Computed values

According to r2SCAN, the (120) surface of BaNb2O6 [Pbam] (ending in half a plane of BaO2 over O) has a filled surface states above valence top of 0.22 eV and a tensile surface stress averaged over directions of 1.2 N/m.